First-principles data

At the r²SCAN+rVV10 level, monoclinic Sr<sub>2</sub>LaPaP<sub>4</sub> (P2/m, monoclinic) shows a shortest Pa–P bond length of 2.76 Å, a shortest La–P bond length of 2.97 Å and a shortest Sr–P bond length of 3.04 Å.

At the r²SCAN+rVV10 level, C10H18AgN3O6 (P-1) shows a shortest Ag–N bond length of 2.21 Å.

According to r2SCAN, Hf10Ga6C (P-31m) has a shortest Hf–C bond length of 2.31 Å and a shortest Hf–Ga bond length of 2.76 Å.

According to r2SCAN, monoclinic Ca<sub>3</sub>Ni<sub>2</sub>Zn<sub>4</sub> (C2/m, monoclinic) has a shortest Ni–Zn bond length of 2.38 Å, a shortest Ca–Ni bond length of 2.91 Å and a shortest Ca–Zn bond length of 3.08 Å.